Simulation summary

formula; symmetry; method; result
Al₂CuV; P4/mmm; r2SCAN+SOC; "unit-cell volume 53.70 Å³; number of atoms in the cell 4"
Sr₂H₃I; P3̄m1; r2SCAN+rVV10; "volume of the conventional unit cell (Z = 1) 116.9 Å³; volume per atom 19.49 Å³"